SrCaCd2Pb2 (P3m1); r2SCAN; Sr-4d N(EF) per eV per Sr atom: 0.11; Ca-3d N(EF) per eV per Ca atom: 0.077; Cd-4d N(EF) per eV per Cd atom: 0.003; Pb-6s N(EF) per eV per Pb atom: 0.009; Pb-6p N(EF) per eV per Pb atom: 0.090
IrSr2Zn (R3m, No. 160); r²SCAN+rVV10; iridium 5d occupation number per atom: 8.8; occupied Ir 5d band center relative to the Fermi level: -2.04 eV; zinc 3d occupation number per atom: 10; occupied Zn 3d band center relative to the Fermi level: -7.25 eV
HO8P2RbZn2 (P-1, No. 2), F replacing O, 2i site at (0.43, 0.7, 0.55), under the growth conditions most favorable for the defect; r²SCAN with HSE06 band edges; E_f(q = +1, EF = E_VBM): -1.84 eV; E_f(q = -1, EF = E_VBM): 5.22 eV
2H-aluminum nitride, complex formed by Ge replacing Al and B replacing Al; r2SCAN; pairing energy for B_Al^{×} + Ge_Al^{•} -> (B_Al-Ge_Al)^{•} (positive = bound): 0.09 eV; pairing energy for B_Al^{×} + Ge_Al′ -> (B_Al-Ge_Al)′ (positive = bound): 0.67 eV